Simulation summary

r2SCAN+U run on CoRh2TiO6 [R3] finished: magnitude of e²qQ/h at the Ti site = 13.2 MHz, highest-frequency Ti NQR line = 2.83 MHz
DFT (r2SCAN) run on Sc4Ru2CuIn [R-3m] finished: magnitude of e²qQ/h at the In site = 22.2 MHz, highest-frequency In NQR line = 3.69 MHz
r2SCAN+U+rVV10 run on triclinic C2H20CuLi2N6O22P6 [P-1] finished: magnitude of e²qQ/h at the Cu site = 120 MHz, highest-frequency Cu NQR line = 67.8 MHz, principal EFG component V_zz at the C site = 2.78 ×10²¹ V/m², η of the EFG at C = 0.06
DFT (r2SCAN) run on monoclinic BaCa4Pd [P2_1/m] finished: magnitude of e²qQ/h at the Pd site = 93.4 MHz, highest-frequency Pd NQR line = 27.4 MHz
DFT (r2SCAN) run on monoclinic CaZn2Ge2 [C2/m] finished: magnitude of e²qQ/h at the Zn site = 4.85 MHz, highest-frequency Zn NQR line = 1.42 MHz, principal EFG component V_zz at the Ge site = 7.27 ×10²¹ V/m², η of the EFG at Ge = 0.26, magnitude of e²qQ/h at the Ge site = 34.4 MHz, highest-frequency Ge NQR line = 5.71 MHz
DFT (r2SCAN) run on rhombohedral BaPd12B6 [R-3m] finished: magnitude of e²qQ/h at the B site = 0.821 MHz, highest-frequency B NQR line = 0.414 MHz
DFT (r2SCAN) run on tetragonal BaIr2AsP [I4mm] finished: magnitude of e²qQ/h at the As site = 38.5 MHz, highest-frequency As NQR line = 19.3 MHz, principal EFG component V_zz at the P site = -3.63 ×10²¹ V/m², η of the EFG at P = 0.00
DFT (r2SCAN) run on rhombohedral SrPd4CuSn2 [R-3m] finished: magnitude of e²qQ/h at the Cu site = 7.24 MHz, highest-frequency Cu NQR line = 3.62 MHz, principal EFG component V_zz at the Sn site = 8.82 ×10²¹ V/m², η of the EFG at Sn = 0.00